Calculated properties

Calculations on Bi$_4$Ge$_3$O$_{12}$(100) [I$\bar{4}$3d] covered by SrTe(100) [Fm$\bar{3}$m] with r2SCAN+rVV10 yield a work of separation of 0.938 J/m², a shortest distance across of 2.40 Å and an interface dipole of -0.717 eV. Calculations on sodium metasilicate (Na$_2$SiO$_3$) [No. 36] with r²SCAN yield a bulk modulus of 69 GPa. Calculations on Ti$_{11}$ZrO$_{24}$ [No. 8] with r²SCAN yield a calculated band gap of 3.26 eV. With r²SCAN, we obtain for Ag$_4$Hf$_3$ [No. 139] a mean Bader basin volume (Hf) of 17.1 Å³ and a mean Bader basin volume (Ag) of 20.1 Å³. Calculations on Sn$_2$AuAgPd [No. 129] with r²SCAN yield a unscreened plasma energy of free electrons of 5.52 eV, a lowest plasmon of 10.53 eV, a plasmonic quality −ε1/ε2 at 633 nm of 0.85, a sunlight absorbed by an opaque piece of 25 %, a daylight through a 10 nm film of 19 % and a width of hyperbolic range of 0.00 eV. With PET-OMAD-S (machine-learned potential), we obtain for a substitutional calcium impurity at the magnesium site (site 2 of 2) in WScMg$_2$O$_6$ [No. 146] (1 in 8) a substitution energy of -0.61 eV. With r2SCAN+U, we obtain for NiY$_3$O$_6$ [No. 2] a density of 5.26 g/cm³ and an energy above competing phases of 77 meV/atom. Calculations on InAg$_2$Ni$_3$ [No. 5] (at 10 GPa) with LDA yield a volume of 12.9 Å³/atom.